Simulation summary

r2SCAN gives La2NiSi in R3m an E_above_hull of 28 meV per atom, an atomization energy per atom of 4.87 eV atom⁻¹, an electronic DOS g(E_F) of 0.34 per eV per atom, an unenhanced Sommerfeld coefficient γ of 3.20 mJ/(mol K²) and a D_calc of 5.36 g/cm³.
r2SCAN predicts that Ti2MnCoIr2Al2 in P-4m2 has an E_above_hull of 0.0 meV per atom, an atomization energy per atom of 5.68 eV atom⁻¹, an electronic DOS g(E_F) of 0.36 per eV per atom, an unenhanced Sommerfeld coefficient γ of 6.80 mJ/(mol K²), a D_calc of 9.67 g/cm³ and a formation energy E_f calculated with spin–orbit coupling (SOC) of -0.826 eV atom⁻¹.
r2SCAN predicts that URu2Rh in P4/mmm, No. 123 has an E_above_hull of 0.0 meV per atom, an atomization energy per atom of 6.34 eV atom⁻¹, an electronic DOS g(E_F) of 0.69 per eV per atom, an unenhanced Sommerfeld coefficient γ of 6.56 mJ/(mol K²), a D_calc of 14.4 g/cm³ and a formation energy E_f calculated with spin–orbit coupling (SOC) of -0.525 eV atom⁻¹.
r2SCAN predicts that HfTiP2 in P-3m1, No. 164 has an E_above_hull of 9 meV per atom, an atomization energy per atom of 5.82 eV atom⁻¹, an electronic DOS g(E_F) of 0.32 per eV per atom, an unenhanced Sommerfeld coefficient γ of 3.00 mJ/(mol K²), a D_calc of 7.14 g/cm³ and a formation energy E_f calculated with spin–orbit coupling (SOC) of -1.365 eV atom⁻¹.
r2SCAN predicts that La2AuIn in P4/mmm has an E_above_hull of 46 meV per atom, an atomization energy per atom of 4.16 eV atom⁻¹, an electronic DOS g(E_F) of 0.78 per eV per atom, an unenhanced Sommerfeld coefficient γ of 7.40 mJ/(mol K²), a D_calc of 8.48 g/cm³ and a formation energy E_f calculated with spin–orbit coupling (SOC) of -0.744 eV atom⁻¹.
r2SCAN gives Sr2Ta2O5N in P4/mmm, No. 123 an E_above_hull of 27 meV per atom, an atomization energy per atom of 6.78 eV atom⁻¹, an electronic DOS g(E_F) of 0.18 per eV per atom, an unenhanced Sommerfeld coefficient γ of 4.4 mJ/(mol K²), a D_calc of 8.00 g/cm³ and a formation energy E_f calculated with spin–orbit coupling (SOC) of -2.928 eV atom⁻¹.
r2SCAN predicts that Sr3CaPd8 in R3m has an E_above_hull of 5 meV per atom, an atomization energy per atom of 4.03 eV atom⁻¹, an electronic DOS g(E_F) of 0.38 per eV per atom, an unenhanced Sommerfeld coefficient γ of 10.8 mJ/(mol K²) and a D_calc of 8.04 g/cm³.
r2SCAN gives Nb5Ru6Pd in Immm, No. 71 an E_above_hull of 46 meV per atom, an atomization energy per atom of 6.44 eV atom⁻¹, an electronic DOS g(E_F) of 0.72 per eV per atom, an unenhanced Sommerfeld coefficient γ of 20.3 mJ/(mol K²) and a D_calc of 10.47 g/cm³.
r2SCAN predicts that CaIn2Sn in P4/mmm has an E_above_hull of 39 meV per atom, an atomization energy per atom of 2.94 eV atom⁻¹, an electronic DOS g(E_F) of 0.44 per eV per atom, an unenhanced Sommerfeld coefficient γ of 4.12 mJ/(mol K²), a D_calc of 6.19 g/cm³ and a formation energy E_f calculated with spin–orbit coupling (SOC) of -0.408 eV atom⁻¹.
r2SCAN gives CeRuIn in C2/m an E_above_hull of 0.0 meV per atom, an atomization energy per atom of 4.85 eV atom⁻¹, an electronic DOS g(E_F) of 0.67 per eV per atom, an unenhanced Sommerfeld coefficient γ of 4.74 mJ/(mol K²) and a D_calc of 8.69 g/cm³.
r2SCAN+U predicts that BaLa4Mn5O15 in C2/m, No. 12 has an E_above_hull of 11 meV per atom, an electronic DOS g(E_F) of 0.08 per eV per atom, an unenhanced Sommerfeld coefficient γ of 4.8 mJ/(mol K²) and a D_calc of 6.71 g/cm³.
r2SCAN predicts that ScZrPt4Ga2 in P-6m2, No. 187 has an E_above_hull of 6 meV per atom, an atomization energy per atom of 5.86 eV atom⁻¹, an electronic DOS g(E_F) of 0.50 per eV per atom, an unenhanced Sommerfeld coefficient γ of 9.36 mJ/(mol K²), a D_calc of 12.79 g/cm³ and a formation energy E_f calculated with spin–orbit coupling (SOC) of -1.079 eV atom⁻¹.
r2SCAN predicts that Ag4Au3Zn in Immm has an E_above_hull of 63 meV per atom, an atomization energy per atom of 2.95 eV atom⁻¹, an electronic DOS g(E_F) of 0.27 per eV per atom, an unenhanced Sommerfeld coefficient γ of 5.20 mJ/(mol K²), a D_calc of 13.22 g/cm³ and a formation energy E_f calculated with spin–orbit coupling (SOC) of -0.049 eV atom⁻¹.
r2SCAN predicts that La5Ni2Pd5 in C2/m, No. 12 has an E_above_hull of 59 meV per atom, an atomization energy per atom of 4.79 eV atom⁻¹, an electronic DOS g(E_F) of 0.68 per eV per atom, an unenhanced Sommerfeld coefficient γ of 19.3 mJ/(mol K²) and a D_calc of 8.10 g/cm³.
r2SCAN gives Ba2MgZn3 in Cmcm, No. 63 an E_above_hull of 42 meV per atom, an atomization energy per atom of 1.85 eV atom⁻¹, an electronic DOS g(E_F) of 0.52 per eV per atom, an unenhanced Sommerfeld coefficient γ of 7.32 mJ/(mol K²) and a D_calc of 4.67 g/cm³.
r2SCAN gives Sc5Ga3Al in P6_3/mcm, No. 193 an E_above_hull of 57 meV per atom, an atomization energy per atom of 4.15 eV atom⁻¹, an electronic DOS g(E_F) of 0.59 per eV per atom, an unenhanced Sommerfeld coefficient γ of 12.51 mJ/(mol K²) and a D_calc of 4.32 g/cm³.
r2SCAN gives Zr4Bi2Sb in I-42d, No. 122 an E_above_hull of 50 meV per atom, an atomization energy per atom of 4.81 eV atom⁻¹, an electronic DOS g(E_F) of 0.63 per eV per atom, an unenhanced Sommerfeld coefficient γ of 10.43 mJ/(mol K²), a D_calc of 8.92 g/cm³ and a formation energy E_f calculated with spin–orbit coupling (SOC) of -0.522 eV atom⁻¹.
r2SCAN predicts that Ni14GeSi in P4/mmm, No. 123 has an E_above_hull of 39 meV per atom, an atomization energy per atom of 4.74 eV atom⁻¹, an electronic DOS g(E_F) of 1.26 per eV per atom, an unenhanced Sommerfeld coefficient γ of 47.7 mJ/(mol K²) and a D_calc of 8.98 g/cm³.
r2SCAN predicts that NiRhAuSn in F-43m, No. 216 has an E_above_hull of 126 meV per atom, an atomization energy per atom of 4.31 eV atom⁻¹, an electronic DOS g(E_F) of 0.65 per eV per atom, an unenhanced Sommerfeld coefficient γ of 6.12 mJ/(mol K²), a D_calc of 12.89 g/cm³ and a formation energy E_f calculated with spin–orbit coupling (SOC) of -0.124 eV atom⁻¹.
r2SCAN gives HfNbIr2 in P4/mmm, No. 123 an E_above_hull of 94 meV per atom, an atomization energy per atom of 7.49 eV atom⁻¹, an electronic DOS g(E_F) of 0.75 per eV per atom, an unenhanced Sommerfeld coefficient γ of 7.12 mJ/(mol K²), a D_calc of 16.46 g/cm³ and a formation energy E_f calculated with spin–orbit coupling (SOC) of -0.730 eV atom⁻¹.
r2SCAN gives Pd6AuAl in P4/mmm, No. 123 an E_above_hull of 28 meV per atom, an atomization energy per atom of 4.30 eV atom⁻¹, an electronic DOS g(E_F) of 0.88 per eV per atom, an unenhanced Sommerfeld coefficient γ of 16.64 mJ/(mol K²), a D_calc of 11.92 g/cm³ and a formation energy E_f calculated with spin–orbit coupling (SOC) of -0.349 eV atom⁻¹.
r2SCAN gives La2Sc2As2O in I4/mmm, No. 139 an E_above_hull of 31 meV per atom, an atomization energy per atom of 5.44 eV atom⁻¹, an electronic DOS g(E_F) of 0.69 per eV per atom, an unenhanced Sommerfeld coefficient γ of 11.48 mJ/(mol K²) and a D_calc of 5.97 g/cm³.
r2SCAN gives ScPd5Zn4 in P4/mmm, No. 123 an E_above_hull of 34 meV per atom, an atomization energy per atom of 3.69 eV atom⁻¹, an electronic DOS g(E_F) of 0.29 per eV per atom, an unenhanced Sommerfeld coefficient γ of 6.7 mJ/(mol K²) and a D_calc of 9.47 g/cm³.
r2SCAN predicts that Pt2CuSi4 in Cc, No. 9 has an E_above_hull of 95 meV per atom, an atomization energy per atom of 5.16 eV atom⁻¹, an electronic DOS g(E_F) of 0.23 per eV per atom, an unenhanced Sommerfeld coefficient γ of 3.78 mJ/(mol K²), a D_calc of 8.45 g/cm³ and a formation energy E_f calculated with spin–orbit coupling (SOC) of -0.309 eV atom⁻¹.